Simulation summary

crystal & space group & functional & m$_e$* (lightest direction) [m_e] & electron effective mass along the heaviest direction [m_e] & electron DOS effective mass [m_e] & conduction-band effective DOS at 300 K [cm^-3] & hole effective mass m$_p$* [m_e] & effective mass of holes m$_h$ along the lowest-mass direction [m_e] \\
\hline
Cu$_2$HgSnSe$_2$S$_2$ & C2 & HSE06+SOC & 0.083 & 0.094 & 0.081 & 5.7e+17 & 0.78 & 0.57 \\